Calculations on AsCsHNa (P3m1, trigonal) with AK13 yield a m<sub>e</sub>* of 0.93 m_0. Calculations on O<sub>6</sub>PdPmSb (P-31c, trigonal) with DFT-r2SCAN yield a m<sub>e</sub>* of 3.00 m_0. Calculations on Br<sub>3</sub>CdClK<sub>2</sub> (Immm, orthorhombic) with r2SCAN+rVV10 yield a m<sub>e</sub>* of 0.48 m_0. With r2SCAN+rVV10, we obtain for Br<sub>2</sub>CuFeI<sub>2</sub> (P1, triclinic) a m<sub>e</sub>* of 4.60 m_0. Calculations on BiHMg<sub>2</sub> (Pnma, orthorhombic) with DFT-r2SCAN yield a m<sub>e</sub>* of 0.33 m_0. Calculations on Rb2K2OI2 (I4/mmm) with r2SCAN+rVV10 yield a m<sub>e</sub>* of 0.36 m_0. With r2SCAN+rVV10, we obtain for Br<sub>6</sub>CaCsTl (P312, trigonal) a m<sub>e</sub>* of 1.10 m_0. Calculations on FeMg<sub>4</sub>O<sub>5</sub> (P-1, triclinic) with r2SCAN+U yield a m<sub>e</sub>* of 5.50 m_0. With r2SCAN+rVV10, we obtain for K<sub>2</sub>PbSe<sub>4</sub>U (P2/m, monoclinic) a m<sub>e</sub>* of 5.60 m_0. Calculations on SrLaBi2S6 (P21/c) with r2SCAN+rVV10 yield a m<sub>e</sub>* of 0.51 m_0. Calculations on CaCl<sub>2</sub>I<sub>2</sub>K<sub>2</sub> (I4/mmm, tetragonal) with r2SCAN+rVV10 yield a m<sub>e</sub>* of 0.38 m_0. Calculations on AlCd<sub>2</sub>LiO<sub>4</sub> (I-42m, tetragonal) with DFT-r2SCAN yield a m<sub>e</sub>* of 0.31 m_0. With mTASK, we obtain for Al<sub>2</sub>BInNP<sub>3</sub> (Cm, monoclinic) a m<sub>e</sub>* of 0.16 m_0. With DFT-PBEsol, we obtain for ordered Mg<sub>0.5</sub>Cd<sub>0.5</sub>Se (Amm2, orthorhombic) (keeping the MgCdTe<sub>2</sub> lattice) a m<sub>e</sub>* of 0.17 m_0. Calculations on Cl<sub>8</sub>Fe<sub>2</sub>Ir (Cm, monoclinic) with r2SCAN+U+rVV10 yield a m<sub>e</sub>* of 42.00 m_0. Calculations on BeCd4S2Se3 (R3m) with DFT-r2SCAN yield a m<sub>e</sub>* of 0.14 m_0.